Crystal, Space group, Theory, Result
Mg14CoFeO16, Pmmm, r2SCAN+U, unit cell volume (Z = 1) 300.2 Å³
orthorhombic KNa5As2, "Immm, orthorhombic", DFT-PBEsol, volume of the conventional unit cell (16 atoms) 487.8 Å³
trigonal MgCuS2, "P3m1, trigonal", DFT-r2SCAN, cell volume V (4 atoms) 79.89 Å³
BaSmMnO4, Aem2, PBE+U, cell volume V (28 atoms) 405.7 Å³; volume per atom 14.49 Å³
La3Po4, I-43d, DFT-r2SCAN, conventional cell volume (28 atoms) 988.4 Å³; volume per atom 35.30 Å³
triclinic Na2HgSnSe3S, "P1, triclinic", SevenNet-0 (machine-learned potential), unit-cell volume (Z = 1) 247.5 Å³
tetragonal YAgGa2Al, "I-4m2, tetragonal", DFT-r2SCAN, conventional cell volume 189.4 Å³; number of atoms in the cell 10
vacancy-ordered double perovskite Rb2SnCl6, -, DFT-PBE, unit cell volume (36 atoms) 1140 Å³; volume per atom 31.66 Å³
Ge2S3Se, P3m1, r2SCAN+D3(BJ), volume of the unit cell 122.6 Å³; number of atoms in the cell 6; volume per atom 20.44 Å³
cubic Ba2MgTeO6, "Fm-3m, cubic", PET-OMAD-S (machine-learned potential), unit cell volume 546.0 Å³; number of atoms in the cell 40
SrCd3Ga, I4mm, r2SCAN+D3(BJ), cell volume (Z = 2) 244.8 Å³
monoclinic Pb6CdSnTe8, "P2/m, monoclinic", DFT-PBEsol, conventional cell volume (Z = 1) 516.8 Å³
Ti4C2Ge, R3m, DFT (LDA), "unit cell volume (hexagonal axes, Z = 3) 296.2 Å³"
WRuCu2, Cmcm, DFT-HSE06, unit cell volume 212.5 Å³; number of atoms in the cell 16
HfNbC2, P4/mmm, DFT (LDA), conventional cell volume 45.54 Å³; number of atoms in the cell 4; volume per atom 11.39 Å³
cubic Ta6GaPt, "Pm-3, cubic", PET-OMAD-S (machine-learned potential), conventional cell volume 134.7 Å³; number of formula units Z 1
rhombohedral La7Be3B39, "R3, rhombohedral", DFT-r2SCAN, "unit cell volume (hexagonal axes, Z = 3) 1551 Å³; volume per atom 10.55 Å³"
HgSnAs2, I-42d, PET-OMat-S (machine-learned potential), unit cell volume 477.8 Å³; number of atoms in the cell 16; volume per atom 29.86 Å³
BaTl3, Pm-3m, DFT-r2SCAN, unit cell volume 132.0 Å³; number of atoms in the cell 4; volume per atom 33.01 Å³
tetragonal Rb2CdCl4, "I4/mmm, tetragonal", r2SCAN+rVV10, cell volume (Z = 2) 430.9 Å³; volume per atom 30.78 Å³
Ta3Mo2Rh, P4/mmm, DFT-PBEsol, unit cell volume 96.80 Å³; number of atoms in the cell 6; volume per atom 16.13 Å³
CdSe, P42/mnm, DFT-r2SCAN, unit-cell volume (8 atoms) 243.1 Å³
trigonal GaAl5N6, "P3m1, trigonal", SevenNet-l3i5 (machine-learned potential), cell volume (12 atoms) 129.7 Å³; volume per atom 10.81 Å³
monoclinic HfV2N3, "P2/c, monoclinic", DFT-r2SCAN, unit cell volume (Z = 2) 121.2 Å³; volume per atom 10.10 Å³